{"formula": "monoclinic ordered Cd0.5Zn0.5Te", "sg": "Cm", "case": "Al substitutional on Zn, 2a position (0.75, 0, 0.25), optimal growth conditions for forming this defect", "xc": "r2SCAN+rVV10 with HSE06 band edges", "formation energy ΔE_f with the Fermi level at the center of the bandgap [eV]": 0.02}
{"formula": "tetragonal ordered CaMgGe0.5Si0.5", "sg": "P4mm", "case": "N substitutional on Si, growth conditions most conducive to defect formation", "xc": "r2SCAN with HSE06 band edges", "formation energy ΔE_f with the Fermi level at the center of the bandgap [eV]": 1.79}
{"formula": "monoclinic WZn2O4", "sg": "C2/c", "case": "interstitial W, growth conditions most conducive to defect formation", "xc": "r2SCAN with HSE06 band edges", "remark": "further charges may be stable", "formation energy ΔE_f with the Fermi level at the center of the bandgap [eV]": 4.44}
{"formula": "orthorhombic lead uranate", "sg": "Pbcm", "case": "interstitial O, growth conditions most conducive to defect formation", "xc": "r2SCAN with HSE06 band edges", "remark": "further charges may be stable", "formation energy ΔE_f with the Fermi level at the center of the bandgap [eV]": 1.76}
{"formula": "cubic ordered In0.875Al0.125As", "sg": "F-43m", "case": "Sn substitutional on In, 4a position (0, 0, 0), optimal growth conditions for forming this defect", "xc": "r2SCAN+rVV10 with HSE06 band edges", "remark": "further charges may be stable", "formation energy ΔE_f with the Fermi level at the center of the bandgap [eV]": -0.25}
{"formula": "monoclinic Al3YN4", "sg": "Cm", "case": "Y-on-Al antisite defect, 2a position (0.24, 0, 0.89), optimal growth conditions for forming this defect", "xc": "r2SCAN with HSE06 band edges", "formation energy ΔE_f with the Fermi level at the center of the bandgap [eV]": 0.30}
{"formula": "tetragonal GaZn2AgO4", "sg": "I-42m", "case": "F substitutional on O, in equilibrium with the host's decomposition products", "xc": "r2SCAN with HSE06 band edges", "formation energy ΔE_f with the Fermi level at the center of the bandgap [eV]": 0.48}
{"formula": "triclinic UBa2Na2O2S4", "sg": "P-1", "case": "N substitutional on S, 2i site at (0.1, 0.2, 0.62), under the growth conditions most favorable for the defect", "xc": "r2SCAN with HSE06 band edges", "formation energy ΔE_f with the Fermi level at the center of the bandgap [eV]": 3.25}
{"formula": "zinc-blende ZnSe", "case": "La substitutional on Zn, growth conditions most conducive to defect formation", "xc": "r2SCAN with HSE06 band edges", "formation energy ΔE_f with the Fermi level at the center of the bandgap [eV]": 1.68}
{"formula": "monoclinic Zr3Sr2O8", "sg": "C2/m", "case": "F substitutional on O, Wyckoff 8j, (x, y, z) = (0.1, 0.22, 0.89), defect E_f minimized over growth conditions", "xc": "r2SCAN with HSE06 band edges", "remark": "further charges may be stable", "formation energy ΔE_f with the Fermi level at the center of the bandgap [eV]": -1.19}
{"formula": "orthorhombic Ag2GeTe2S", "sg": "Cmc21", "case": "Ni substitutional on Ge, growth conditions most conducive to defect formation", "xc": "r2SCAN+rVV10 with HSE06 band edges", "remark": "further charges may be stable", "formation energy ΔE_f with the Fermi level at the center of the bandgap [eV]": 1.07}
{"formula": "tetragonal Sr3O5C", "sg": "I4/mcm", "case": "Y substitutional on Sr, 8h position, fractional coordinates 0.18, 0.68, 0, optimal growth conditions for forming this defect", "xc": "r2SCAN with HSE06 band edges", "formation energy ΔE_f with the Fermi level at the center of the bandgap [eV]": 1.49}